Simulation summary

Task: estimate the r2SCAN+rVV10 result for K2Cu2PuSe4 (space group C2/m).
Answer: density-of-states mass of conduction electrons 8.9 m_e, CB effective density of states at 300 K 6.7e+20 cm⁻³, energy distance to the next-lowest conduction band with the same spin orientation 0.03 eV, valence-band hole effective mass 1.4 m_e, hole DOS mass mdh 3.3 m_e and 300 K effective density of valence-band states NV 1.5e+20 cm⁻³

Q: What does HSE06 give for Co1 Fe16 Ru1 (space group No. 12)?
A: The DOS within ~0.4 eV of EF is 0.904 states/eV per atom.

Q: What does PBEsol give for LiVCo2 (space group Fm-3m)?
A: The G is 91 GPa and the Young's modulus of elasticity is 235 GPa.

Q: What does HSE06 give for Ba1 F1 Li1 Nb2 O6 (space group No. 119)?
A: The calculated bandgap energy is 3.33 eV.

Q: What does r2SCAN give for YAgSn (space group P63mc)?
A: The Fermi-level DOS projected onto Y 4d orbitals (per eV per Y atom) is 0.24, the Fermi-level DOS projected onto Ag 4d orbitals (per eV per Ag atom) is 0.024, the Fermi-level DOS projected onto Sn 5s orbitals (per eV per Sn atom) is 0.003 and the Fermi-level DOS projected onto Sn 5p orbitals (per eV per Sn atom) is 0.071.

Q: What does r2SCAN+U+rVV10 shifted to the HSE06 gap give for I5 Li2 Mn1 (space group No. 8)?
A: The calculated blueshift of the absorption onset from the bandgap is 0.20 eV, the photon energy at which the direct absorption coefficient reaches 10 μm⁻¹ is 0.93 eV, the α at 589 nm (direct transitions only) is 14 per μm and the theoretical maximum power conversion efficiency of a 0.5 μm thick solar cell from direct absorption is 16.2 %.

Q: What does r2SCAN give for indium orthoniobate (InNbO4) (space group No. 12)?
A: The me*[010] is 0.94 m_e, the electron effective mass along a direction 25° from the reciprocal axis c* is 11 m_e and the electron effective mass in a direction tilted 25 degrees from the a axis is 38 m_e.

Q: What does optB86b-vdW give for 2H-molybdenum(IV) telluride (space group No. 194) (+1% axial strain along [11-20] at fixed cross-section)?
A: The calculated bandgap energy is 0.75 eV.
Measurements on unstrained MoTe2 (2H, P63/mmc) find a band gap of 1.0 eV.

Task: estimate the r2SCAN+U+rVV10 result for C1 Mn1 O7 S1 (space group No. 11).
Answer: electric field gradient Vzz at Mn 4.37 ×10²¹ V/m², EFG asymmetry parameter η at the Mn site 0.41, abs(CQ) for Mn 34.9 MHz, highest-frequency Mn NQR line 10.2 MHz, electric field gradient Vzz at C -2.26 ×10²¹ V/m² and EFG asymmetry parameter η at the C site 0.96

Task: estimate the r2SCAN result for the (0001) surface of TiIr3Al2 (space group P-3m1).
Answer: surface energy σ 1.85 J m⁻²

Q: What does r2SCAN give for LaRuGe3 (space group I4mm)?
A: The Re εr at 633 nm wavelength is -0.45 and the ε2 at 633 nm is 24.

Q: What does r2SCAN with HSE06 band edges give for interstitial S (S_i) in 10H-zinc monosulfide?
A: The E(+1/0) - E_VBM is 0.69 eV, the donor ionization energy (+1/0) is 2.69 eV, the E(0/-2) - E_VBM is 3.24 eV and the E_CBM - E(0/-2) is 0.14 eV.

Q: What does r2SCAN give for Ag2 Ge1 S4 Sn1 (space group No. 31)?
A: The volume is 23.4 Å3/atom.

Q: What does r2SCAN+rVV10 give for face-centered cubic Al(111) on a rhombohedral Sb2Te2Se(0001) substrate (remark: this method failed a lab check: work of separation)?
A: The interfacial work of separation is 0.48 J m⁻².

Q: What does r2SCAN+SOC give for a Zr substitutional on Sb (ZrSb) in famatinite Cu3SbS4 (space group No. 121) (on 1 of 4 sublattice sites) (remark: doubtful: it includes the strain energy of another functional's geometry)?
A: The ΔE_sub is -4.03 eV.

Task: estimate the r2SCAN result for Ge3 La4 S12 (space group No. 161).
Answer: mean atoms-in-molecules (AIM) basin volume for La 21.1 Å^3, mean atoms-in-molecules (AIM) basin volume for Ge 12.3 Å^3 and mean atoms-in-molecules (AIM) basin volume for S 27.5 Å^3

Q: What does HSE06 give for Ag1 Mg2 Si4 Sr2 Zn3 (space group No. 8)?
A: The DOS within ~0.4 eV of EF is 0.197 states/eV per atom.

Task: estimate the HSE06 result for Ag3 C6 Cd1 K1 N6 (space group No. 149).
Answer: volume 21.7 Å3/atom

Q: What does r2SCAN shifted to the HSE06 gap give for Li2 S1 Se3 V2 (space group No. 156)?
A: The calculated blueshift of the absorption onset from the bandgap is 0.14 eV, the photon energy at which the direct absorption coefficient reaches 10 μm⁻¹ is 1.59 eV and the theoretical maximum power conversion efficiency of a 0.5 μm thick solar cell from direct absorption is 27.2 %.

Q: What does r2SCAN give for Ag2 Cu1 Pt3 (space group No. 164) (remark: metallic, and in good metals electrons carry most of the heat)?
A: The electronic thermal conductivity LσT at 300 K (Wiedemann–Franz) is 190 W/mK, the Pugh's ratio B/G is 3.00, the longitudinal speed of sound is 4.19 km/s, the transverse sound velocity is 2.01 km/s, the vm is 2.26 km/s, the ΘD is 272 K and the minimal lattice thermal conductivity (k_min) is 0.74 W/mK.

Q: What does r2SCAN give for Ag8 Au1 Zn2 (space group No. 12)?
A: The electric field gradient Vzz at Zn is 0.32 ×10²¹ V/m², the EFG asymmetry parameter η at the Zn site is 0.57, the abs(CQ) for Zn is 0.947 MHz and the highest-frequency Zn NQR line is 0.269 MHz.

Q: What does HSE06 give for Cu1 O1 S1 Sb1 (space group No. 129)?
A: The calculated bandgap energy is 1.06 eV.

Task: estimate the r2SCAN result for Cu13 Mg3 (space group No. 99).
Answer: product of resistivity and electron mean free path along the least favourable axis 14.1 ×10⁻¹⁶ Ω m²

Task: estimate the r2SCAN+U result for Br6 In2 U1 (space group No. 14).
Answer: hull distance 40 meV atom⁻¹ and mass density 4.68 g/cm^3

Q: What does r2SCAN + spin-orbit coupling give for ZrGeTe4 (space group Cmc21) (remark: The undoped crystal's own electrons and holes change the coefficient by 10 μV/K or more up to 10¹⁹ per cm³ at 600 K and up to 10¹⁹ at 900 K, and the second set's often at heavier doping and lower temperature too. Those values, of which some even have their sign reversed, hang on the gap, and on giving electrons and holes the same relaxation time. r2SCAN usually makes a gap too narrow. HSE06 gives these bands a gap of 0.62 eV)?
A: The Seebeck coefficient Sa of the undoped material at 300 K is -190 μV/K, the Seebeck coefficient Sa of the undoped material at 600 K is -116 μV/K, the Seebeck coefficient Sa of the undoped material at 900 K is -43 μV/K, the intrinsic b-axis thermopower at 300 K is -186 μV/K, the intrinsic b-axis thermopower at 600 K is -100 μV/K and the intrinsic b-axis thermopower at 900 K is -69 μV/K.

Q: What does r2SCAN give for NaTl-type LiCd?
A: The C11 is 47.8 GPa, the C12 is 35.3 GPa and the C44 is 35.0 GPa.

Task: estimate the r2SCAN+rVV10 result for Se1 Si2 Te3 Y6 (space group No. 12).
Answer: C11 156 GPa, C12 23.6 GPa, C13 29.4 GPa, C22 127 GPa, C23 60.1 GPa and C33 120 GPa

Task: estimate the r2SCAN result for ZrW2O8 (space group Pmn21).
Answer: phonon free energy Fph(50 K) 70 meV atom⁻¹, phonon free energy Fph(100 K) 68 meV atom⁻¹, phonon free energy Fph(200 K) 55 meV atom⁻¹, phonon free energy Fph(298 K) 35 meV atom⁻¹, phonon free energy Fph(600 K) -62 meV atom⁻¹ and phonon free energy Fph(1000 K) -245 meV atom⁻¹

Q: What does HSE12s give for Cu1 Hf1 Pd1 Si2 (space group No. 119)?
A: The DOS within ~0.2 eV of EF is 0.203 states/eV per atom.

Q: What does r2SCAN+rVV10 give for S6 Sc1 Y3 (space group No. 11)?
A: The formation energy from the elements is -2.35 eV per atom.

Task: estimate the r2SCAN result for O6 Sn1 Sr4 (space group No. 167).
Answer: Eb (hydrogenic donor) 31.1 meV, aB* of a hydrogen-like donor 15.1 angstrom and static relative permittivity εr screening a point charge 15.1

Task: estimate the r2SCAN+rVV10 result for C10H14N8O2 (space group No. 2).
Answer: electric field gradient Vzz at O -13.4 ×10²¹ V/m², EFG asymmetry parameter η at the O site 0.86, abs(CQ) for O 8.28 MHz and highest-frequency O NQR line 2.24 MHz